Ni₂AlSi in P2₁, (100) surface plane, no spin / r²SCAN / work function 4.44 eV
gupeiite (triiron silicide), (100) surface plane, 2 Fe termination above FeSi / r²SCAN / work function 4.18 eV
Th₂Zr₂Ir in I4/mmm, (001) surface plane / r²SCAN / work function 3.73 eV
Rh₂CoCu₂Al₅ in Amm2, (010) surface plane, 8.3 Å film / r²SCAN (remark: doubtful) / work function 4.78 eV
GdRh₂ in Fd3̄m, (100) surface plane, Gd termination above 2 Rh / r²SCAN / work function 3.07 eV
RuB2 in Pmmn, (110) surface, ending in B over Ru / r²SCAN / work function 5.30 eV
HfMoO₄ in Cmmm, (100) surface plane / r2SCAN+rVV10 / work function 5.20 eV
DyMgIn in P6̄2m, (112̄1) surface plane, 2 In termination above 2 Dy / r²SCAN / work function 3.98 eV
Heusler Cu₂ZrIn, (111) surface plane, Cu termination above In / r²SCAN / work function 3.63 eV
Hf₂TaNbO₈ in Cmm2, (010) surface plane, 10.2 Å film / HSE12s (remark: doubtful: a label or description may not fit the structure that was computed) / work function 3.40 eV
CrV₂O₇ in I4̄m2, (001) surface plane / r²SCAN / work function 7.35 eV
MnFe6Ge in Cmmm, (010) surface / r²SCAN / work function 4.34 eV
Pd₃NiCu₂ in P4/mmm, (110) surface plane, 6.2 Å film / HISS (remark: doubtful) / work function 4.78 eV
SrIrSi₂ in Cmcm, (010) surface plane, Sr termination above Ir / r²SCAN / work function 2.11 eV
Ca₁₁Bi₁₀ in I4/mmm, (001) surface plane, 4 Ca termination above Bi / r2SCAN+rVV10 / work function 2.88 eV
Sn₃Ge₄C in P3m1, (112̄0) surface plane, 4.0 Å film / r²SCAN / work function 4.52 eV